When Zn₃BeO₄ (I4̄2m, no. 121) is calculated with MS-PBEl, the unit cell volume (Z = 2) is 170.2 Å³.

We ran rev-vdW-DF2 on GaN (Fmm2) and found that its unit cell volume (8 atoms) is 110.1 Å³.

We ran MACE-MPA-0 (machine-learned potential) on PbLi₂Rb₂O₄ (C2/m, no. 12) and found that its unit cell volume is 273.8 Å³, its number of atoms in the cell is 18 and its volume per atom is 15.21 Å³.

When Ba₅Sb₃Cl (P6₃/mcm, no. 193) is calculated with r2SCAN+rVV10, the unit cell volume (Z = 2) is 682.4 Å³ and the volume per atom is 37.91 Å³.

When NbTa₂Se₆H₃ (Cm, no. 8) is calculated with r2SCAN+D3(BJ), the unit cell volume is 403.8 Å³ and the number of atoms in the cell is 24.

We ran r²SCAN on PtMg₂Y (Cmcm, no. 63) and found that its unit cell volume (Z = 4) is 348.6 Å³.

When CO2 (P42/mnm) is calculated with TPSS, the unit cell volume is 61.52 Å³ and the number of formula units Z is 2.

When InAu₄Ag (P6̄m2, no. 187) is calculated with BLYP, the unit cell volume (Z = 1) is 122.5 Å³.

When WZnPb₂O₆ (Imm2, no. 44) is calculated with r2SCANh, the unit cell volume is 277.2 Å³ and the number of formula units Z is 2.

When CoTaZrSi₂ (I4̄m2, no. 119) is calculated with PBEsol, the unit cell volume (Z = 2) is 155.2 Å³.

We ran r²SCAN on Ni₂TiSi₂ (I4/mmm, no. 139) and found that its unit cell volume is 127.5 Å³ and its number of formula units Z is 2.

We ran PET-OMAD-S (machine-learned potential) on SnIn₂ (C2/m, no. 12) (remark: doubtful: it relaxed to a cell whose proportions differ from the given one's by over 8%) and found that its unit cell volume (12 atoms) is 310.9 Å³.

When PbCs₂F₂Cl₂ (I4/mmm, no. 139) is calculated with HSE06, the unit cell volume is 429.1 Å³ and the number of atoms in the cell is 14.

When HfGe₂ (P6₂22, no. 180) is calculated with PBEsol, the unit cell volume (Z = 3) is 155.1 Å³.

We ran r²SCAN on InY₃ (Pm3̄m, no. 221) and found that its unit cell volume is 116.0 Å³, its number of formula units Z is 1 and its volume per atom is 28.99 Å³.

When Co₃HfP₂ (P6/mmm, no. 191) is calculated with revPBE, the unit cell volume is 75.73 Å³, the number of formula units Z is 1 and the volume per atom is 12.62 Å³.

When Al₂InAs₃ (Imm2, no. 44) is calculated with MACE-MPA-0+D3(BJ) (machine-learned potential), the unit cell volume is 293.3 Å³ and the number of formula units Z is 2.

We ran r²SCAN on SnHgLi₂S₂Te₂ (Ama2, no. 40) and found that its unit cell volume is 898.5 Å³ and its number of atoms in the cell is 32.

We ran PBE on Cu₆PtCo (P6̄m2, no. 187) and found that its unit cell volume (8 atoms) is 98.99 Å³ and its volume per atom is 12.37 Å³.

When Rh₅Mg (P6̄2m, no. 189) is calculated with PBEsol, the unit cell volume (Z = 1) is 83.28 Å³.

We ran PBEsol on Cd₄TeSe₂S (P4̄2m, no. 111) and found that its unit cell volume is 227.9 Å³ and its number of atoms in the cell is 8.

We ran rVV10 on H₂P₂ZrO₆ (P3̄, no. 147) and found that its unit cell volume (Z = 1) is 138.4 Å³ and its volume per atom is 12.59 Å³.

We ran r²SCAN on Ba3Ca3Au2Si (P-62m) and found that its unit cell volume is 301.4 Å³, its number of atoms in the cell is 9 and its volume per atom is 33.49 Å³.

When Ag₂Pd₆B (Fm3̄m, no. 225) is calculated with r²SCAN, the unit cell volume (Z = 4) is 530.6 Å³ and the volume per atom is 14.74 Å³.